Computed values

When Al4AsN3 (space group P-43m) is calculated with DFT (PBEsol), the cell volume V is 105.4 Å³ and the number of atoms in the cell is 8.